At the DFT (PBEsol) level, AgZn$_{2}$BO$_{4}$ in I$\bar{4}$2m shows a lowest optical phonon at the zone centre (negative if imaginary) of 74.54 cm⁻¹. According to DFT (r2SCAN), CePd₂Sn₂ in P2₁/m, no. 11 has an energy of formation of -0.80 eV/atom. According to r2SCAN+rVV10, α-Cs$_{3}$Sb$_{2}$Cl$_{9}$ in P$\bar{3}$m1 has a shear modulus of 8.5 GPa, a Young's modulus of 21.5 GPa, a Poisson ratio of 0.27, a density of 3.55 g/cm³, a hydrostatic bulk modulus of 15.5 GPa and a universal anisotropy index of 0.12. According to DFT (r2SCAN), CoPt$_{2}$Zn$_{8}$ in Immm has a nearest neighbours (Co–Zn) of 2.53 Å, a nearest neighbours (Pt–Zn) of 2.58 Å and a nearest neighbours (Zn–Zn) of 2.58 Å. At the r2SCAN with HSE06 band edges level, Cl substituting for O in scheelite-type LaAsO$_{4}$ (under the most favorable growth conditions for the defect) shows a formation energy with Fermi level in mid gap of 2.13 eV. At the r2SCAN+rVV10 with HSE06 band edges level, a Te-site vacancy in 3R-MoTe$_{2}$ in R3m (Wyckoff site 3a, x = 0, y = 0, z = 0.25) (remark: further charges may be stable) shows an emission width at 300 K (hole capture at charge -1) of 0.19 eV. According to r2SCAN+rVV10 with HSE06 band edges, antisite Se on the S sublattice in Sb$_{8}$Se$_{3}$S$_{9}$ in P$\bar{1}$ (most favourable growth environment for this defect, position 2i, (x, y, z) = (0.06, 0.06, 0.38)) has a formation energy with Fermi level in mid gap of 0.01 eV. According to r2SCAN+rVV10, In$_{3}$Te$_{2}$Se in I4/mmm has a rms displacement at 298 K (In, c) of 0.134 Å, a rms displacement at 298 K (In, perpendicular to c) of 0.124 Å, a rms displacement at 298 K (Te, c) of 0.120 Å, a rms displacement at 298 K (Te, perpendicular to c) of 0.100 Å, a rms displacement at 298 K (Se, c) of 0.113 Å and a rms displacement at 298 K (Se, perpendicular to c) of 0.134 Å. At the r2SCAN+rVV10 level, orthorhombic MgTi$_{2}$O$_{5}$(001)/cubic KCl(110) shows a work of separation of 0.514 J/m², a shortest distance across of 2.50 Å and an interface dipole of 1.10 eV. At the DFT (r2SCAN) level, YHfCu$_{2}$Sn$_{2}$ in P$\bar{3}$m1 shows a colour CIELAB (L*) of 73, a colour CIELAB (a*) of 4, a colour CIELAB (b*) of 5 and a colour CIELAB (C*) of 6. According to DFT (r2SCAN), CaPtAl$_{4}$ in Cmcm has an electrons per atom (filled shells, Pt 5d) of 9.1, a band centre from the Fermi level (filled shells, Pt 5d) of -4.54 eV, an electrons per atom (filled shells, Al 3p) of 2.3 and a band centre from the Fermi level (filled shells, Al 3p) of -3.26 eV. According to DFT (r2SCAN), NiIr$_{3}$B$_{3}$ in R$\bar{3}$ has a mean Bader basin volume (Ni) of 9.0 Å³, a mean Bader basin volume (Ir) of 16.3 Å³ and a mean Bader basin volume (B) of 6.3 Å³. At the DFT (r2SCAN) level, monoclinic ScOF in P2$_{1}$/c (+2% isotropic strain within the (001) plane) shows a mean in-plane stress, positive in tension of 5.469 GPa. At the r2SCAN+U shifted to the HSE06 gap level, Cs$_{2}$CoSiO$_{4}$ in Cmc2$_{1}$ shows a refractive index at 589 nm (along a) of 1.74, a refractive index at 589 nm (along b) of 1.73 and a refractive index at 589 nm (along c) of 1.74. At the r2SCAN + SOC level, Ta$_{6}$MnIn in Pm$\bar{3}$ shows an orbital moments (spins along a, Ta) of -0.037 μB, an orbital moments (spins along a, Mn) of -0.033 μB and an orbital moments (spins along a, In) of 0.003 μB. According to r2SCAN+rVV10, In$_{3}$GaBi$_{4}$ in P$\bar{4}$3m has a field gradient Vzz (In) of 5.89 ×10²¹ V/m², a field gradient's asymmetry (In) of 0.00, a quadrupole coupling size (In) of 110 MHz, a highest NQR line (In) of 18.3 MHz, a field gradient Vzz (Ga) of 0.00 ×10²¹ V/m² and a field gradient Vzz (Bi) of 35.7 ×10²¹ V/m². According to hybrid DFT (HSE06), Ta$_{2}$W$_{4}$C$_{3}$N$_{3}$ in P3m1 has a calculated band gap of 0.00 eV. According to DFT (r2SCAN), CaTi4(AsO4)6 in R-3 has a bulk over shear modulus of 1.36, a longitudinal sound speed of 5.74 km/s, a transverse sound speed of 3.50 km/s, a mean sound speed of 3.87 km/s, a Debye temperature of 479 K and a minimum lattice thermal conductivity of 1.2 W/(m K). According to DFT (r2SCAN), NbMn4Sn in F-43m has a states at Fermi level with spin-orbit coupling of 0.73 per eV per atom. According to hybrid DFT (HSE06), Cs$_{3}$Sn$_{2}$Br$_{7}$ in I4/mmm has a calculated least direct gap of 1.30 eV, a calculated band gap with spin-orbit coupling of 1.08 eV and a calculated least direct gap with spin-orbit coupling of 1.08 eV. At the DFT (r2SCAN) level, Ba$_{6}$CuAu$_{3}$ in P2$_{1}$/m shows an energy above hull of 63 meV/atom, a cohesive energy of 3.08 eV/atom, a density of 5.91 g/cm³ and a formation energy with spin-orbit coupling of -0.442 eV/atom. According to r2SCAN+U, Am2TaVO6 in P21/c has a resistivity times mean free path along worst axis of 80.5 ×10⁻¹⁶ Ω m² and a spin polarisation of current of 100 %. According to DFT (r2SCAN), RaZnAsF in P4/nmm (at 300 K) has a frequency below which heat is carried in 100 nm grains (50%) of 55 cm-1 and a frequency below which heat is carried in 100 nm grains (90%) of 189 cm-1. According to r2SCAN + SOC, Ni$_{2}$Pt$_{3}$Ag in P4/mmm has a magnetic anisotropy constant of -4.04 MJ/m³, a magnetic anisotropy energy of -1.1 meV per magnetic atom and a spin magnetisation of 0.39 T.